{"formula": "tetragonal Mg₅NiAg", "sg": "P4/mmm", "xc": "r2SCAN meta-GGA", "conventional cell volume [Å³]": 134.9, "number of formula units Z": 1, "volume per atom [Å³]": 19.27}
{"formula": "rhombohedral Ag₃SbTe₃", "sg": "R3c", "xc": "r2SCAN meta-GGA", "conventional cell volume (hexagonal axes) [Å³]": 1233, "number of formula units Z": 6}
{"formula": "orthorhombic Zr₂HIBr₅", "sg": "Amm2", "xc": "optB86b-vdW", "conventional cell volume [Å³]": 522.2, "number of formula units Z": 2}
{"formula": "tetragonal BaLaZnFeO₅", "sg": "P4mm", "xc": "HSE06 hybrid DFT", "conventional cell volume [Å³]": 123.2, "number of atoms in the cell": 9}
{"formula": "cubic CdHg₃Te₄", "sg": "P4̄3m", "xc": "DFT (PBE)", "conventional cell volume [Å³]": 293.8, "number of atoms in the cell": 8}
{"formula": "cubic La₆YS₈", "sg": "Fm3̄m", "xc": "r2SCAN+rVV10", "conventional cell volume (60 atoms) [Å³]": 1587}
{"formula": "CoNiSn4", "sg": "R-3m", "xc": "HSE12s", "conventional cell volume (hexagonal axes) [Å³]": 346.7, "number of atoms in the cell": 18}
{"formula": "monoclinic NaScCrCl₆", "sg": "C2/c", "xc": "r2SCAN+U+rVV10", "conventional cell volume (Z = 4) [Å³]": 856.4}